Computed values

Calculations on p-type conduction in Hf₂N₂S (space group Immm) with HSE06+SOC yield a Seebeck coefficient at 600 K and a carrier concentration of 1e+18 cm⁻³ of 573 uV/K, a Seebeck coefficient at 600 K and a carrier concentration of 1e+19 cm⁻³ of 376 uV/K, a Seebeck coefficient at 600 K and a carrier concentration of 1e+20 cm⁻³ of 189 uV/K and a Seebeck coefficient at 600 K and a carrier concentration of 1e+21 cm⁻³ of 44 uV/K.